Task: estimate the DFT (r2SCAN) result for Y2Rh4ZnGa3 (space group P-4m2).
Answer: per-atom electron population of the occupied Ga(4s) states 1.2, occupied Ga 4s band center relative to the Fermi level -7.07 eV, per-atom electron population of the occupied Ga(4p) states 2.2 and occupied Ga 4p band center relative to the Fermi level -3.09 eV